formula & space group & method & average net Bader charge per Pb atom [e] & average net Bader charge per At atom [e] & average net Bader charge per Br atom [e] \\
\hline
PbAtBr2 & C2/m & r2SCAN+rVV10 & 1.18 & 0.03 & -0.60 \\